First-principles data

ScNi5Si2 in Immm by r²SCAN → states at the Fermi level 0.49 per eV per atom